Simulation summary

Formula & Symmetry & Case & Functional & Remark & Result \\
\hline
amorphous HfO2 & - & Ti on Hf's site, mean over sites & DFT-HSE06 & this method failed its lab check; a learned potential made the glass & effective correlation energy U (charge -1) 1.36 eV \\
WS$_2$/Mo$_{0.5}$W$_{0.5}$Se$_2$ bilayer & - & - & HSE06 with r²SCAN's spin-orbit shift & - & calculated lower sheet's gap 1.76 eV; calculated upper sheet's gap 2.04 eV \\
Ti5CoPd4 & Pmm2 & - & r²SCAN + spin-orbit coupling & - & orbital moments (spins along c, Co) 0.049 μB; orbital moments (spins along b, Co) 0.051 μB \\
orthorhombic GeNaO$_4$Y & No. 62 & holes & r²SCAN + spin-orbit coupling & - & Seebeck coefficient at 600 K (doping 1e+18 per cm³) 762 μV/K; Seebeck coefficient at 600 K (doping 1e+19 per cm³) 563 μV/K; Seebeck coefficient at 600 K (doping 1e+20 per cm³) 365 μV/K; Seebeck coefficient at 600 K (doping 1e+21 per cm³) 169 μV/K \\
Na2BSO4F3 & P-1 & - & DFT-r2SCAN & - & elastic constant (C24) -0.8 GPa; elastic constant (C25) 1.2 GPa; elastic constant (C26) 2.5 GPa; elastic constant (C34) -3.7 GPa; elastic constant (C35) 15.5 GPa; elastic constant (C36) -3.6 GPa \\
orthorhombic InMgO$_2$ & No. 58 & - & DFT-r2SCAN & - & density 4.81 g/cm³; energy above competing phases 152 meV/atom; cohesive energy 4.56 eV/atom \\
hexagonal MoSe$_3$TeW & No. 187 & evaluated at temperature T = 300 K & r²SCAN+rVV10 & - & frequency below which heat is carried (50%) 66 cm-1; frequency below which heat is carried (90%) 110 cm-1 \\
Ta2Ru3Ge & P4/mmm & - & DFT-r2SCAN & - & states at the Fermi level per eV per atom of its element (Ta 5d) 0.84; states at the Fermi level per eV per atom of its element (Ru 4d) 0.52; states at the Fermi level per eV per atom of its element (Ge 4s) 0.10; states at the Fermi level per eV per atom of its element (Ge 4p) 0.073 \\
tetragonal Hg$_2$Rh & No. 123 & - & DFT-r2SCAN & - & rms displacement at 298 K (Rh, c) 0.080 Å; rms displacement at 298 K (Rh, perpendicular to c) 0.079 Å; rms displacement at 298 K (Hg, c) 0.084 Å; rms displacement at 298 K (Hg, perpendicular to c) 0.116 Å \\
Ti2SeS & P-6m2 & 4 + 4 superlattice & DFT-r2SCAN & - & volume 16.0 Å³/atom \\
CaSnO$_3$–PbHfO$_3$ heterointerface, pseudomorphic on NdScO$_3$(001) & - & - & a dielectric-dependent hybrid + spin-orbit coupling & - & hole barrier from the first layer into the second -1.472 eV; calculated first layer's gap 4.693 eV; calculated second layer's gap 3.099 eV \\
monoclinic AlNbO$_4$ & - & electrons & r²SCAN + spin-orbit coupling & - & highest power factor over relaxation time (300 K) 8.9 ×10¹⁰ W/(m K² s); highest power factor over relaxation time (600 K) 21 ×10¹⁰ W/(m K² s); highest power factor over relaxation time (900 K) 30 ×10¹⁰ W/(m K² s) \\